First-principles data

We ran r2SCAN on CsHgInSe3 in C2/c and found that its total magnetic moment per formula unit is 0.00 μB.

We ran r2SCAN+rVV10 on AmOI in P4/nmm and found that its magnetic moment is 6.0 μB/formula unit.

When MgCd2CuO4 in Amm2 is calculated with SCAN (remark: another spin order may be lower), the total spin moment is 1.00 μB/formula unit.

When Cs3Nb2SbO6F6 in P2/c is calculated with r2SCAN, the net moment per formula unit is 0.00 μB.

We ran r2SCAN+rVV10 on Na2PtSe2 in C2/m and found that its net magnetic moment is 0.00 μB per formula unit.

We ran OFR2 on Li3IrO4 in Cmmm (remark: not the ground state) and found that its net moment per formula unit is 1.97 μB.

We ran r2SCAN+rVV10 on Sc4O4SeS in P-3m1 and found that its magnetic moment is 0.00 μB/formula unit.

We ran HISS on RhCo2Pt in I-4m2 (remark: another spin order may be lower) and found that its net magnetic moment is 5.64 μB per formula unit.